tetragonal Ga4 Mn1 Ni5 in P4/mmm by HSEsol (remark: another spin order may be lower) → magnetic moment per formula unit 5.10 μB
tetragonal Mn1 Ru1 in P4/mmm by LDA → net magnetic moment 0.00 μB per formula unit
trigonal Ag1 Te6 Zr3 in P-31m by r2SCAN → total moment μ_tot 0.00 μB per formula unit
orthorhombic MnFeP in Pnma by r2SCAN → net moment 4.0 μB/formula unit
trigonal Be2 H2 Tb1 in P-3m1 by PBE (remark: 4f moments left out) → net moment 0.00 μB/formula unit
Sr3Ru5O15(O2) in P-1 by r2SCAN → total spin moment per formula unit 0.00 μB
cubic Nb1 Ti2 in Fd-3m by optB88-vdW (remark: another spin order may be lower) → magnetic moment 1.42 μB/formula unit
tetragonal Mn2 O6 Sr3 in I4/mmm by r²SCAN+U → magnetic moment 0.00 μB/formula unit
TiNb4Te2Se6 in P63/mmc by r2SCAN (remark: the magnetic order is undecided) → magnetic moment 0.00 μB per formula unit
monoclinic Ba2 Cu2 Se5 U1 in C2/m by r²SCAN+rVV10 → total moment μ_tot 2.0 μB per formula unit
SmMn2O5 in Pbam by r2SCAN (remark: 4f moments left out) → total spin moment per formula unit 0.00 μB
cubic Co3 Mo1 in Pm-3m by optB86b-vdW → magnetic moment per formula unit 0.44 μB